Co2 Sn2 Th1 Y1 (P4/nmm, No. 129) by r2SCAN -> mass density 8.27 g/cm3, formation energy with respect to competing phases 31 meV per atom, atomization energy per atom 4.82 eV atom⁻¹, N(E<sub>F</sub>) 0.54 per eV per atom
I-42d AgInS2(110) on I-42d ZnSiAs2(110) by r2SCAN+rVV10 -> interfacial work of separation 1.52 J m-2, shortest interatomic distance across the interface 2.18 Å, interface dipole 0.14 eV
Ca2 N3 P1 (Cmce, No. 64), conduction-band electrons by HSE06+SOC -> maximum S²σ/τ at 300 K for abs(S) ≥ 100 μV/K 5.2 ×10¹⁰ W/(m K² s)
ZnMnSnO4 (P4122) by r2SCAN+U shifted to the HSE06 gap -> n(0) 1.94, ε<sub>∞</sub> 3.77, index of refraction n for 589 nm light 2.00, double refraction at long wavelengths 0.002, birefringence at a wavelength of 589 nm 0.002, absorption threshold for vertical transitions at α = 1 μm⁻¹ 2.72 eV
O8 Pu1 Tl1 V2 (C2/m, No. 12) by r2SCAN+U -> Pu 5f PDOS per atom integrated over occupied states 4.6, normalized first moment of the occupied Pu 5f projected density of states about the VBM -1.92 eV, V 3d PDOS per atom integrated over occupied states 2.9, normalized first moment of the occupied V 3d projected density of states about the VBM -3.10 eV, O 2p PDOS per atom integrated over occupied states 4.7, normalized first moment of the occupied O 2p projected density of states about the VBM -2.22 eV
RbCu(CO3)2 (R-3) by r2SCAN shifted to the HSE06 gap -> theoretical E<sub>onset</sub> − E<sub>g</sub> 0.04 eV, absorption threshold for vertical transitions at α = 10 μm⁻¹ 2.09 eV, ideal solar cell efficiency for a 0.5 μm thick absorber with direct absorption only 20.6 %
UGeO4 (I41/amd) by r2SCAN+U -> bulk elastic modulus 182 GPa
Ir1 Ni6 Zn1 (P4/mmm, No. 123) by r2SCAN -> d ln M/d ln V 1.47, K 212 GPa